First-principles data

ZnMoTeO$_6$ (space group P2$_1$2$_1$2, orthorhombic), O self-interstitial (O$_{\mathrm{i}}$), at the defect's most favorable μ limit by r2SCAN+rVV10 with HSE06 band edges -> E$_{form}$ at the VBM (q = 0) 2.44 eV, E$_{form}$ at the VBM (q = -1) 5.20 eV, E$_{form}$ at the VBM (q = -2) 7.14 eV
ordered Ga$_{0.75}$Al$_{0.25}$P (space group P$\bar{4}$3m, cubic), O substitutional on P (O$_{\mathrm{P}}$), at the defect's most favorable μ limit by r2SCAN with HSE06 band edges -> E$_{form}$ at the VBM (q = +1) 2.24 eV, E$_{form}$ at the VBM (q = 0) 3.49 eV, E$_{form}$ at the VBM (q = -1) 5.14 eV
silver thioarsenate (space group Pmn2$_1$, orthorhombic), N substitutional on S (N$_{\mathrm{S}}$), Wyckoff site 2a, (x, y, z) = (0, 0.1, 0.61), atomic chemical potentials minimizing the defect formation energy by r2SCAN with HSE06 band edges -> E$_{form}$ at the VBM (q = +2) 3.76 eV, E$_{form}$ at the VBM (q = +1) 3.82 eV, E$_{form}$ at the VBM (q = 0) 3.56 eV, E$_{form}$ at the VBM (q = -1) 4.23 eV
chalcopyrite copper gallium disulfide (space group I$\bar{4}$2d, tetragonal), S-on-Ga antisite defect (S$_{\mathrm{Ga}}$), at the defect's most favorable μ limit by r2SCAN with HSE06 band edges -> E$_{form}$ at the VBM (q = -1) 3.20 eV, E$_{form}$ at the VBM (q = -3) 6.88 eV